DFT results

crystal  space group  method  result
KCo3Ru4O12  Im-3, cubic  r2SCAN+U  volume of the unit cell (40 atoms) 415.6 Å³
Ca2Pd4Al3  Cmce, orthorhombic  r2SCAN+rVV10  volume of the conventional unit cell 641.5 Å³; number of formula units Z 4
Co15Ge2Si3  I4/mmm, tetragonal  DFT-r2SCAN  volume of the unit cell 436.4 Å³; number of formula units Z 2
orthorhombic Ti3Sn  -  DFT-PBEsol  conventional cell volume (16 atoms) 276.8 Å³
BaSi  Cmcm, orthorhombic  r2SCAN+rVV10  conventional cell volume (Z = 4) 248.6 Å³
AuGeSb  P213  DFT-PBEsol  volume of the conventional unit cell (12 atoms) 261.5 Å³; volume per atom 21.79 Å³
YZr11  P6/mmm  DFT-r2SCAN  unit cell volume 288.8 Å³; number of atoms in the cell 12
AgInSiSe4  I-4, tetragonal  r2SCAN+D3(BJ)  unit-cell volume 354.8 Å³; number of atoms in the cell 14
HfZrO4  P-4m2, tetragonal  SevenNet-0 (machine-learned potential)  volume of the conventional unit cell 68.96 Å³; number of atoms in the cell 6
Fe2In  P-3m1, trigonal  PET-OMat-S (machine-learned potential)  volume of the conventional unit cell (3 atoms) 44.35 Å³
AgLaO2  R-3m, rhombohedral  DFT-PBE  cell volume (hexagonal axes) 196.3 Å³; number of atoms in the cell 12
ZrGeO4  P-42_1m, tetragonal  DFT-PBE  volume of the conventional unit cell 136.7 Å³; number of atoms in the cell 12